Calculated properties

Compound  Symmetry  Method  Remark  Result
wurtzite CdO  P6₃mc, No. 186  PBE  -  cell volume (Z = 2) 68.32 Å³
Sr3Au8Ge3  Pnnm  r2SCAN  -  volume of the conventional unit cell (Z = 2) 600.6 Å³
AgI₂(AsF₆)  P2/m, No. 10  PBEsol  -  cell volume 211.8 Å³; number of formula units Z 1; volume per atom 21.18 Å³
NiGa₂Se₄  I4̄2m, No. 121  PET-OMat-S (machine-learned potential)  -  conventional cell volume 338.7 Å³; number of formula units Z 2
Mo₃W₅N₈  C2/m, No. 12  PET-OMat-S (machine-learned potential)  doubtful: the cells may differ in a second way, such as a distortion that only some of them made, so their differences needn't come from the stated change  volume of the conventional unit cell (32 atoms) 324.4 Å³; volume per atom 10.14 Å³
Ca₂MnGa₃  P6₃/mmc, No. 194  r2SCAN  -  cell volume V 241.7 Å³; number of atoms in the cell 12; volume per atom 20.14 Å³
Bi₄GeTe₄  P3̄m1, No. 164  rev-vdW-DF2  -  conventional cell volume 298.4 Å³; number of atoms in the cell 9; volume per atom 33.16 Å³
A15 Ta₃Sb  -  LAK  -  unit cell volume 152.0 Å³; number of atoms in the cell 8
orthorhombic Bi₂SiO₅  Cmc2₁, No. 36  r2SCAN  -  volume of the conventional unit cell (Z = 4) 446.7 Å³; volume per atom 13.96 Å³
Na₂MnSiSe₄  I4̄, No. 82  r2SCAN  -  unit-cell volume (Z = 2) 424.5 Å³
Y2AlGe2  P4/mbm  r2SCAN  -  unit cell volume 210.8 Å³; number of atoms in the cell 10
MnRu₂Al₅  I4/mmm, No. 139  PET-OMat-S (machine-learned potential)  -  volume of the unit cell 441.9 Å³; number of atoms in the cell 32; volume per atom 13.81 Å³
Fe₅Ni₂  R3̄m, No. 166  r2SCAN  -  unit-cell volume (hexagonal axes, 21 atoms) 243.2 Å³; volume per atom 11.58 Å³
PbMgSe₂  P3m1, No. 156  PBE  -  volume of the conventional unit cell (Z = 1) 131.8 Å³
Sr₃Fe₂O₅  Immm, No. 71  MACE-MPA-0 (machine-learned potential)  -  cell volume V (20 atoms) 303.5 Å³
Li₂ZnO₂  I4̄2d, No. 122  r2SCANh  -  unit cell volume (20 atoms) 203.6 Å³
CdHgSe₂  P4̄m2, No. 115  r2SCAN  -  cell volume 117.3 Å³; number of formula units Z 1
CoPd₂PtSe₆  R3̄, No. 148  PBEsol  -  cell volume V (hexagonal axes, Z = 3) 558.3 Å³
InAl₅P₃N₃  P3m1, No. 156  r2SCAN  -  unit cell volume (Z = 1) 191.6 Å³
ZrPdAuIn  F-43m  rev-vdW-DF2  -  cell volume 297.0 Å³; number of formula units Z 4
SrCuGe  P6₃/mmc, No. 194  MS0  -  unit cell volume 139.9 Å³; number of atoms in the cell 6; volume per atom 23.32 Å³
Bi₂CoSnO₆  P2₁/c, No. 14  r2SCAN+U+rVV10  -  cell volume V 254.4 Å³; number of formula units Z 2; volume per atom 12.72 Å³
PbSn₃TeSe₃  Amm2, No. 38  r2SCAN  -  volume of the conventional unit cell (Z = 2) 474.6 Å³
Mg₂Zn₄S₅Se  Pmm2, No. 25  MACE-MPA-0 (machine-learned potential)  -  cell volume (12 atoms) 209.1 Å³; volume per atom 17.42 Å³